Fe3Pd12Ga [P4/mmm] by r2SCAN => average volume of iron atoms by Bader partitioning 10.8 Å^3, average volume of palladium atoms by Bader partitioning 15.6 Å^3, average volume of gallium atoms by Bader partitioning 12.0 Å^3
intermetallic La8Ir5Pd [I-4] by r2SCAN => average volume of lanthanum atoms by Bader partitioning 22.6 Å^3, average volume of iridium atoms by Bader partitioning 31.5 Å^3, average volume of palladium atoms by Bader partitioning 29.6 Å^3
terbium iron gallium sulfide Tb3FeGaS7 [P6_3] by r2SCAN => average volume of terbium atoms by Bader partitioning 16.0 Å^3, average volume of iron atoms by Bader partitioning 10.6 Å^3, average volume of gallium atoms by Bader partitioning 11.4 Å^3, average volume of sulfur atoms by Bader partitioning 25.3 Å^3
Cs4PaO2(CO3)3 [C2/c] by r2SCAN => average volume of cesium atoms by Bader partitioning 35.5 Å^3, average volume of protactinium atoms by Bader partitioning 15.2 Å^3, average volume of carbon atoms by Bader partitioning 3.5 Å^3, average volume of oxygen atoms by Bader partitioning 16.9 Å^3
francium thallium iodide FrTl5I6 [C2/m] by r²SCAN+rVV10 => average volume of francium atoms by Bader partitioning 44.6 Å^3, average volume of thallium atoms by Bader partitioning 34.7 Å^3, average volume of iodine atoms by Bader partitioning 52.4 Å^3
Gd2SCl4 [C2/c] by r2SCAN => average volume of gadolinium atoms by Bader partitioning 16.2 Å^3, average volume of sulfur atoms by Bader partitioning 26.1 Å^3, average volume of chlorine atoms by Bader partitioning 27.2 Å^3
titanium vanadium boride Ti2VB6 [P6/mmm] by r2SCAN => average volume of titanium atoms by Bader partitioning 8.1 Å^3, average volume of vanadium atoms by Bader partitioning 8.4 Å^3, average volume of boron atoms by Bader partitioning 8.3 Å^3
Cs4I2O9 [P63/mmc] by r2SCAN => average volume of cesium atoms by Bader partitioning 35.8 Å^3, average volume of iodine atoms by Bader partitioning 9.2 Å^3, average volume of oxygen atoms by Bader partitioning 17.0 Å^3
BaPF [Cmcm] by r2SCAN => average volume of barium atoms by Bader partitioning 24.6 Å^3, average volume of phosphorus atoms by Bader partitioning 27.9 Å^3, average volume of fluorine atoms by Bader partitioning 14.8 Å^3
rubidium indium molybdenum fluoride Rb2InMoF6 [Fm-3m] by r²SCAN+U => average volume of rubidium atoms by Bader partitioning 28.7 Å^3, average volume of indium atoms by Bader partitioning 24.3 Å^3, average volume of molybdenum atoms by Bader partitioning 12.6 Å^3, average volume of fluorine atoms by Bader partitioning 17.0 Å^3
sodium silver copper fluoride NaAgCuF6 [P4_2nm] by r²SCAN+U => average volume of sodium atoms by Bader partitioning 7.8 Å^3, average volume of silver atoms by Bader partitioning 15.0 Å^3, average volume of copper atoms by Bader partitioning 7.2 Å^3, average volume of fluorine atoms by Bader partitioning 14.2 Å^3
LuU4O4S5 [I4/mmm] by r2SCAN => average volume of lutetium atoms by Bader partitioning 13.8 Å^3, average volume of uranium atoms by Bader partitioning 17.5 Å^3, average volume of oxygen atoms by Bader partitioning 10.7 Å^3, average volume of sulfur atoms by Bader partitioning 25.2 Å^3
intermetallic Ti4Ta2NbMo2 [P-1] by r2SCAN => average volume of titanium atoms by Bader partitioning 12.0 Å^3, average volume of tantalum atoms by Bader partitioning 19.9 Å^3, average volume of niobium atoms by Bader partitioning 20.2 Å^3, average volume of molybdenum atoms by Bader partitioning 22.2 Å^3
intermetallic Cs6GaBi3 [P2_1/m] by r²SCAN+rVV10 => average volume of cesium atoms by Bader partitioning 41.4 Å^3, average volume of gallium atoms by Bader partitioning 27.1 Å^3, average volume of bismuth atoms by Bader partitioning 59.8 Å^3
cesium rubidium protactinium sulfide CsRb2PaS4 [C2/m] by r²SCAN+rVV10 => average volume of cesium atoms by Bader partitioning 35.7 Å^3, average volume of rubidium atoms by Bader partitioning 28.9 Å^3, average volume of protactinium atoms by Bader partitioning 19.4 Å^3, average volume of sulfur atoms by Bader partitioning 34.4 Å^3
intermetallic Fr3InGa8 [I-4m2] by r2SCAN => average volume of francium atoms by Bader partitioning 37.9 Å^3, average volume of indium atoms by Bader partitioning 29.6 Å^3, average volume of gallium atoms by Bader partitioning 24.4 Å^3